| crystal | symmetry | functional | result |
|---|---|---|---|
| SrTe2 | No. 15 | PBEsol+D3 | volume of the conventional unit cell 402.3 Å³; number of formula units Z 4; volume per atom 33.52 Å³ |
| CrCsTe2 | No. 166 | SevenNet-0 (machine-learned potential) | volume of the unit cell (hexagonal axes) 406.1 Å³; number of formula units Z 3 |
| Fe3GeMn2 | No. 194 | r2SCAN | unit cell volume 158.9 Å³; number of atoms in the cell 12 |
| AgRb2S4V | No. 70 | r2SCAN+D3 | cell volume V (Z = 8) 1757 Å³; volume per atom 27.45 Å³ |
| 211 MAX phase AlCZr2 | - | PBEsol | unit cell volume 136.1 Å³; number of formula units Z 2 |
| K2RbPS4 | I-42m | PBEsol | unit-cell volume (16 atoms) 488.2 Å³; volume per atom 30.51 Å³ |
| O3Sr | No. 41 | optB88-vdW | cell volume V (Z = 4) 233.1 Å³ |
| thortveitite-type indium pyrosilicate | - | PBE | volume of the conventional unit cell 273.2 Å³; number of atoms in the cell 22 |
| LuLaIr6B4 | P6/mmm | PET-OMAD-S (machine-learned potential) | volume of the unit cell 160.8 Å³; number of formula units Z 1 |
| Au8Ge3Pb | No. 115 | PBEsol | unit cell volume 235.6 Å³; number of atoms in the cell 12 |
| C4Ga4Ge | No. 186 | HSE06 | volume of the unit cell 220.3 Å³; number of formula units Z 2; volume per atom 12.24 Å³ |
| AgNaO2 | No. 63 | SevenNet-l3i5 (machine-learned potential) | unit cell volume 254.2 Å³; number of atoms in the cell 16; volume per atom 15.89 Å³ |
| hcp Sc | P63/mmc | r2SCAN | unit cell volume 49.98 Å³; number of atoms in the cell 2 |
| Cl6GaSb | No. 148 | r2SCAN | cell volume (hexagonal axes, Z = 3) 586.8 Å³; volume per atom 24.45 Å³ |
| Hf3MoRu2 | No. 123 | MACE-MPA-0 (machine-learned potential) | conventional cell volume 105.4 Å³; number of atoms in the cell 6 |
| Heusler Co2NbAl | Fm-3m | r2SCAN | volume of the unit cell 209.1 Å³; number of formula units Z 4 |